Ta₃BC₂ [No. 139]; r²SCAN; G 220 GPa; elastic modulus 534 GPa; Poisson's ratio 0.22; D_calc 14 g/cm^3; bulk modulus (K) 314 GPa; universal anisotropy index A^U 0.17
InGe₂TaO₈ [No. 119]; r²SCAN; G 88.0 GPa; elastic modulus 233 GPa; Poisson's ratio 0.33; D_calc 6.91 g/cm^3; bulk modulus (K) 220 GPa; universal anisotropy index A^U 1.0
RbTi₂V₃O₁₂ [No. 167]; r2SCAN+U; G 42.3 GPa; elastic modulus 111 GPa
CuMgO₂ [No. 11]; r²SCAN; G 76.9 GPa; elastic modulus 190 GPa; Poisson's ratio 0.24; D_calc 5.03 g/cm^3; bulk modulus (K) 86.0 GPa; universal anisotropy index A^U 2.7
PrPt₃B [No. 99]; r²SCAN; G 65.8 GPa; elastic modulus 176 GPa; Poisson's ratio 0.34; D_calc 14.8 g/cm^3; bulk modulus (K) 183 GPa; universal anisotropy index A^U 0.42
(SF3)(BF4) [P63mc]; r2SCAN+rVV10; G 4 GPa; elastic modulus 10 GPa
Y₂TiAl₃ [No. 166]; r²SCAN; G 63 GPa; elastic modulus 151 GPa
TiNb₂C₃ [No. 12]; r²SCAN; G 212 GPa; elastic modulus 514 GPa; Poisson's ratio 0.21; D_calc 6.85 g/cm^3; bulk modulus (K) 296 GPa; universal anisotropy index A^U 0.10
Y₄Al₂S [No. 12]; r²SCAN; G 35.4 GPa; elastic modulus 90.2 GPa; Poisson's ratio 0.27; D_calc 4.10 g/cm^3; bulk modulus (K) 65.1 GPa; universal anisotropy index A^U 2.6
Ca₅Co₂Sc₂O₁₂ [No. 5]; r2SCAN+U; G 66.1 GPa; elastic modulus 167 GPa; Poisson's ratio 0.26; D_calc 3.90 g/cm^3; bulk modulus (K) 112 GPa; universal anisotropy index A^U 0.67
RbSc₃F₁₀ [No. 51]; r²SCAN; G 33.4 GPa; elastic modulus 80.4 GPa; Poisson's ratio 0.20; D_calc 3.43 g/cm^3; bulk modulus (K) 40.5 GPa; universal anisotropy index A^U 2.2
Ta₄W₃ [No. 139]; r²SCAN; G 76.0 GPa; elastic modulus 206 GPa; Poisson's ratio 0.36; D_calc 17.8 g/cm^3; bulk modulus (K) 243 GPa; universal anisotropy index A^U 0.03
NaCa₃VN₄ [No. 2]; r²SCAN; G 41 GPa; elastic modulus 106 GPa
double perovskite Ca₂MgTeO₆; r²SCAN; G 82.3 GPa; elastic modulus 206 GPa; Poisson's ratio 0.25; D_calc 4.67 g/cm^3; bulk modulus (K) 140 GPa; universal anisotropy index A^U 0.10
YNi₂Al₃ [No. 191]; r²SCAN; G 78 GPa; elastic modulus 194 GPa
CsPbP [No. 186]; r2SCAN+rVV10; G 15 GPa; elastic modulus 38 GPa
CaNiGa₃ [No. 107]; r²SCAN; G 34.4 GPa; elastic modulus 90.1 GPa; Poisson's ratio 0.31; D_calc 5.71 g/cm^3; bulk modulus (K) 77.7 GPa; universal anisotropy index A^U 0.48
SrHg₃B₄O₁₀ [No. 1]; r²SCAN; G 17 GPa; elastic modulus 46 GPa
K2NpO4 [I4/mmm]; r2SCAN+rVV10; G 31 GPa; elastic modulus 81 GPa
monoclinic NbTe2 [C2/m]; r2SCAN+rVV10; G 26.1 GPa; elastic modulus 64.6 GPa; Poisson's ratio 0.24; D_calc 7.23 g/cm^3; bulk modulus (K) 37.5 GPa; universal anisotropy index A^U 1.9; vs measured: density = 7.6 g/cm³
La₃Zn₂Al₇ [No. 166]; r²SCAN; G 57.1 GPa; elastic modulus 137 GPa; Poisson's ratio 0.20; D_calc 4.94 g/cm^3; bulk modulus (K) 76.4 GPa; universal anisotropy index A^U 0.09
BaZnO2 [Cmcm]; r²SCAN; G 48.8 GPa; elastic modulus 126 GPa; Poisson's ratio 0.29; D_calc 6.29 g/cm^3; bulk modulus (K) 100 GPa; universal anisotropy index A^U 0.23
purple bronze TlMo₆O₁₇; r2SCAN+U; G 39.4 GPa; elastic modulus 98.3 GPa; Poisson's ratio 0.25; D_calc 4.65 g/cm^3; bulk modulus (K) 56.4 GPa; universal anisotropy index A^U 0.96
Ag₂GeSeS₂ [No. 36]; r²SCAN; G 14 GPa; elastic modulus 38 GPa
Ba₄Ti₃O₁₀ [No. 42]; r2SCAN+rVV10; G 60 GPa; elastic modulus 153 GPa
L12 CrPd₃ [No. 221]; r²SCAN; G 57.2 GPa; elastic modulus 154 GPa; Poisson's ratio 0.35; D_calc 10.5 g/cm^3; bulk modulus (K) 169 GPa; universal anisotropy index A^U 1.3
NiPtIn4 [P4/mmm]; r²SCAN; G 36.2 GPa; elastic modulus 96.9 GPa; Poisson's ratio 0.34; D_calc 9.52 g/cm^3; bulk modulus (K) 99.4 GPa; universal anisotropy index A^U 0.01
Sc₃B₄Se [No. 187]; PBEsol; G 143 GPa; elastic modulus 333 GPa
KAlPo₂ [No. 140]; r2SCAN+rVV10; G 14.1 GPa; elastic modulus 34.7 GPa; Poisson's ratio 0.23; D_calc 5.90 g/cm^3; bulk modulus (K) 21.2 GPa; universal anisotropy index A^U 0.39
BiMgTaO₆ [No. 102]; r2SCAN+rVV10; G 82 GPa; elastic modulus 212 GPa
Sr5InGe2 [I4/mcm]; r²SCAN; G 19.8 GPa; elastic modulus 48.6 GPa; Poisson's ratio 0.23; D_calc 4.10 g/cm^3; bulk modulus (K) 29.5 GPa; universal anisotropy index A^U 0.27
Mg₂In₉Sn [No. 123]; r²SCAN; G 8.1 GPa; elastic modulus 22.8 GPa; Poisson's ratio 0.42; D_calc 6.62 g/cm^3; bulk modulus (K) 44.9 GPa; universal anisotropy index A^U 0.40